{"compound": "tetragonal TiAl3(101) on a tetragonal NiF2(101) substrate", "method": "r2SCAN+rVV10", "shortest distance across [Å]": 1.89, "interface dipole [eV]": -0.702}